Calculated properties

Task: estimate the r²SCAN result for Al3 Ba1 Pd1 (I4mm, no. 107).
Answer: barium 5d density of states at the Fermi energy per eV per barium atom 0.56, palladium 4d density of states at the Fermi energy per eV per palladium atom 0.18 and aluminum 3p density of states at the Fermi energy per eV per aluminum atom 0.40

Q: What does r²SCAN give for Al2 Hf1 La1 Pd4 (P6̄m2, no. 187)?
A: The lanthanum 5d density of states at the Fermi energy per eV per lanthanum atom is 1.12, the lanthanum 4f density of states at the Fermi energy per eV per lanthanum atom is 0.095, the hafnium 5d density of states at the Fermi energy per eV per hafnium atom is 0.99, the palladium 4d density of states at the Fermi energy per eV per palladium atom is 0.19 and the aluminum 3p density of states at the Fermi energy per eV per aluminum atom is 0.76.

Task: estimate the r²SCAN result for Ni1 Pd2 Sb2 (Ibam, no. 72).
Answer: nickel 3d density of states at the Fermi energy per eV per nickel atom 0.45, palladium 4d density of states at the Fermi energy per eV per palladium atom 0.21, antimony 5s density of states at the Fermi energy per eV per antimony atom 0.049 and antimony 5p density of states at the Fermi energy per eV per antimony atom 0.43

Task: estimate the r²SCAN result for Ca2YAg2Al7 (R-3m).
Answer: calcium 3d density of states at the Fermi energy per eV per calcium atom 0.42, yttrium 4d density of states at the Fermi energy per eV per yttrium atom 0.69, silver 4d density of states at the Fermi energy per eV per silver atom 0.047 and aluminum 3p density of states at the Fermi energy per eV per aluminum atom 0.28

Task: estimate the r²SCAN result for Au1 Ga1 Pd1 (P6̄2m, no. 189).
Answer: palladium 4d density of states at the Fermi energy per eV per palladium atom 0.12, gold 5d density of states at the Fermi energy per eV per gold atom 0.050, gallium 4s density of states at the Fermi energy per eV per gallium atom 0.074 and gallium 4p density of states at the Fermi energy per eV per gallium atom 0.22

Q: What does r²SCAN give for Hf1 Mn3 Pd12 (P4/mmm, no. 123)?
A: The hafnium 5d density of states at the Fermi energy per eV per hafnium atom is 0.36, the manganese 3d density of states at the Fermi energy per eV per manganese atom is 0.19 and the palladium 4d density of states at the Fermi energy per eV per palladium atom is 0.61.

Q: What does r²SCAN give for Al1 Cu3 (Pnma, no. 62)?
A: The copper 3d density of states at the Fermi energy per eV per copper atom is 0.099 and the aluminum 3p density of states at the Fermi energy per eV per aluminum atom is 0.40.

Q: What does r²SCAN give for C2 La1 Ru2 (Fddd, no. 70)?
A: The lanthanum 5d density of states at the Fermi energy per eV per lanthanum atom is 0.73, the lanthanum 4f density of states at the Fermi energy per eV per lanthanum atom is 0.10, the ruthenium 4d density of states at the Fermi energy per eV per ruthenium atom is 0.58 and the carbon 2p density of states at the Fermi energy per eV per carbon atom is 0.19.

Task: estimate the r²SCAN result for Al1 Ga2 Ge5 Ti4 (I4̄m2, no. 119).
Answer: titanium 3d density of states at the Fermi energy per eV per titanium atom 1.00, gallium 4s density of states at the Fermi energy per eV per gallium atom 0.038, gallium 4p density of states at the Fermi energy per eV per gallium atom 0.084, aluminum 3p density of states at the Fermi energy per eV per aluminum atom 0.15, germanium 4s density of states at the Fermi energy per eV per germanium atom 0.019 and germanium 4p density of states at the Fermi energy per eV per germanium atom 0.16

Q: What does r²SCAN give for TaFeB (P-62m)?
A: The tantalum 5d density of states at the Fermi energy per eV per tantalum atom is 0.44, the iron 3d density of states at the Fermi energy per eV per iron atom is 0.55 and the boron 2p density of states at the Fermi energy per eV per boron atom is 0.13.

Task: estimate the r²SCAN result for Ge1 Li1 Ni3 (Cmcm, no. 63).
Answer: nickel 3d density of states at the Fermi energy per eV per nickel atom 0.58, germanium 4s density of states at the Fermi energy per eV per germanium atom 0.039 and germanium 4p density of states at the Fermi energy per eV per germanium atom 0.28

Task: estimate the r²SCAN result for Nb4Ru5In (P4/mmm).
Answer: niobium 4d density of states at the Fermi energy per eV per niobium atom 1.20, ruthenium 4d density of states at the Fermi energy per eV per ruthenium atom 0.82, indium 5s density of states at the Fermi energy per eV per indium atom 0.060 and indium 5p density of states at the Fermi energy per eV per indium atom 0.083

Q: What does r²SCAN give for Ni1 Rh3 (P4/mmm, no. 123)?
A: The nickel 3d density of states at the Fermi energy per eV per nickel atom is 1.29 and the rhodium 4d density of states at the Fermi energy per eV per rhodium atom is 1.10.

Q: What does r²SCAN give for Hf1 Sn1 Zn2 (P4/mmm, no. 123)?
A: The hafnium 5d density of states at the Fermi energy per eV per hafnium atom is 0.65, the zinc 3d density of states at the Fermi energy per eV per zinc atom is 0.011, the tin 5s density of states at the Fermi energy per eV per tin atom is 0.034 and the tin 5p density of states at the Fermi energy per eV per tin atom is 0.22.

Q: What does r²SCAN give for B3 Ba1 Pt6 (P1, no. 1)?
A: The barium 5d density of states at the Fermi energy per eV per barium atom is 0.22, the platinum 5d density of states at the Fermi energy per eV per platinum atom is 0.21 and the boron 2p density of states at the Fermi energy per eV per boron atom is 0.19.

Task: estimate the r²SCAN result for Cr2CoP3 (Pm).
Answer: chromium 3d density of states at the Fermi energy per eV per chromium atom 0.74, cobalt 3d density of states at the Fermi energy per eV per cobalt atom 0.61 and phosphorus 3p density of states at the Fermi energy per eV per phosphorus atom 0.11

Q: What does r²SCAN give for Au3 Ba2 Ge1 (Pmm2, no. 25)?
A: The barium 5d density of states at the Fermi energy per eV per barium atom is 0.42, the gold 5d density of states at the Fermi energy per eV per gold atom is 0.073, the germanium 4s density of states at the Fermi energy per eV per germanium atom is 0.046 and the germanium 4p density of states at the Fermi energy per eV per germanium atom is 1.07.

Q: What does r²SCAN give for HfZr12Al3 (P4/mmm)?
A: The hafnium 5d density of states at the Fermi energy per eV per hafnium atom is 1.03, the zirconium 4d density of states at the Fermi energy per eV per zirconium atom is 0.99 and the aluminum 3p density of states at the Fermi energy per eV per aluminum atom is 0.31.

Q: What does r²SCAN give for Co1 Cu1 Te4 (C2/m, no. 12)?
A: The copper 3d density of states at the Fermi energy per eV per copper atom is 0.12, the cobalt 3d density of states at the Fermi energy per eV per cobalt atom is 0.46, the tellurium 5s density of states at the Fermi energy per eV per tellurium atom is 0.019 and the tellurium 5p density of states at the Fermi energy per eV per tellurium atom is 0.38.

Task: estimate the r²SCAN result for kojonenite (Pd₇SnTe₂).
Answer: palladium 4d density of states at the Fermi energy per eV per palladium atom 0.35, tin 5s density of states at the Fermi energy per eV per tin atom 0.044, tin 5p density of states at the Fermi energy per eV per tin atom 0.50, tellurium 5s density of states at the Fermi energy per eV per tellurium atom 0.041 and tellurium 5p density of states at the Fermi energy per eV per tellurium atom 0.54

Task: estimate the r²SCAN result for Mg1 Si2 Y1 (Pnma, no. 62).
Answer: yttrium 4d density of states at the Fermi energy per eV per yttrium atom 0.38 and silicon 3p density of states at the Fermi energy per eV per silicon atom 0.19

Task: estimate the r²SCAN+rVV10 result for PdBiSb (F-43m).
Answer: palladium 4d density of states at the Fermi energy per eV per palladium atom 0.15, bismuth 6s density of states at the Fermi energy per eV per bismuth atom 0.025, bismuth 6p density of states at the Fermi energy per eV per bismuth atom 0.31, antimony 5s density of states at the Fermi energy per eV per antimony atom 0.098 and antimony 5p density of states at the Fermi energy per eV per antimony atom 0.19

Task: estimate the r²SCAN result for Co2 Pt1 Se4 (Fd3̄m, no. 227).
Answer: cobalt 3d density of states at the Fermi energy per eV per cobalt atom 0.51, platinum 5d density of states at the Fermi energy per eV per platinum atom 0.52 and selenium 4p density of states at the Fermi energy per eV per selenium atom 0.31

Task: estimate the r²SCAN result for MgHf2P3 (P-3m1).
Answer: hafnium 5d density of states at the Fermi energy per eV per hafnium atom 0.39 and phosphorus 3p density of states at the Fermi energy per eV per phosphorus atom 0.098